First-principles data

Formula  Symmetry  Functional  Result
Cs2CuBr3Cl  Immm  r2SCAN+rVV10  distance to the convex hull 29 meV/atom; crystal binding energy relative to isolated atoms 3.08 eV per atom; DOS at EF 0.14 per eV per atom; unenhanced Sommerfeld coefficient γ 2.31 mJ/(mol K²); ρ 4.37 g/cm3
C15 LuRh2  -  DFT (r2SCAN)  distance to the convex hull 0.0 meV/atom; crystal binding energy relative to isolated atoms 5.86 eV per atom; DOS at EF 0.51 per eV per atom; unenhanced Sommerfeld coefficient γ 3.60 mJ/(mol K²); ρ 12.41 g/cm3
Hf4Rh7Si6  Im-3m  DFT (r2SCAN)  distance to the convex hull 0.0 meV/atom; crystal binding energy relative to isolated atoms 6.43 eV per atom; DOS at EF 0.31 per eV per atom; unenhanced Sommerfeld coefficient γ 12.4 mJ/(mol K²); ρ 10.41 g/cm3; formation energy with SOC -1.047 eV per atom
YCu2Zn2  I4/mmm  DFT (r2SCAN)  distance to the convex hull 55 meV/atom; crystal binding energy relative to isolated atoms 3.24 eV per atom; DOS at EF 0.47 per eV per atom; unenhanced Sommerfeld coefficient γ 5.55 mJ/(mol K²); ρ 6.94 g/cm3
Cm2PN4  Pnma  DFT (r2SCAN)  distance to the convex hull 0.0 meV/atom; crystal binding energy relative to isolated atoms 5.52 eV per atom; DOS at EF 0.31 per eV per atom; unenhanced Sommerfeld coefficient γ 0.89 ×10⁻⁴ k_B/K per atom; ρ 10.78 g/cm3; total magnetization 13 μB per formula unit
La10Si3Sb3  P-62m  DFT (r2SCAN)  distance to the convex hull 62 meV/atom; crystal binding energy relative to isolated atoms 4.71 eV per atom; DOS at EF 0.72 per eV per atom; unenhanced Sommerfeld coefficient γ 27.2 mJ/(mol K²); ρ 6.00 g/cm3; formation energy with SOC -0.898 eV per atom
Y2AgIn  Fm-3m  DFT (r2SCAN)  distance to the convex hull 0.0 meV/atom; crystal binding energy relative to isolated atoms 3.87 eV per atom; DOS at EF 0.60 per eV per atom; unenhanced Sommerfeld coefficient γ 5.64 mJ/(mol K²); ρ 6.54 g/cm3
Mn2NiPt8  C2/m  DFT (r2SCAN)  distance to the convex hull 78 meV/atom; crystal binding energy relative to isolated atoms 5.47 eV per atom; DOS at EF 0.80 per eV per atom; unenhanced Sommerfeld coefficient γ 20.7 mJ/(mol K²); ρ 17.68 g/cm3; formation energy with SOC -0.313 eV per atom
Au2Sn  Pnma  DFT (r2SCAN)  distance to the convex hull 19 meV/atom; crystal binding energy relative to isolated atoms 3.44 eV per atom; DOS at EF 0.33 per eV per atom; unenhanced Sommerfeld coefficient γ 2.31 mJ/(mol K²); ρ 13.64 g/cm3; formation energy with SOC -0.065 eV per atom
CePd2Ga3  P6/mmm  DFT (r2SCAN)  distance to the convex hull 13 meV/atom; DOS at EF 0.53 per eV per atom; unenhanced Sommerfeld coefficient γ 7.50 mJ/(mol K²); ρ 8.67 g/cm3
ScNb2Ru3  P4/mmm  DFT (r2SCAN)  distance to the convex hull 30 meV/atom; crystal binding energy relative to isolated atoms 6.43 eV per atom; DOS at EF 0.56 per eV per atom; unenhanced Sommerfeld coefficient γ 7.86 mJ/(mol K²); ρ 9.27 g/cm3
Pd3Cu2As  Cmmm  DFT (r2SCAN)  distance to the convex hull 76 meV/atom; crystal binding energy relative to isolated atoms 4.00 eV per atom; DOS at EF 0.44 per eV per atom; unenhanced Sommerfeld coefficient γ 6.24 mJ/(mol K²); ρ 10.29 g/cm3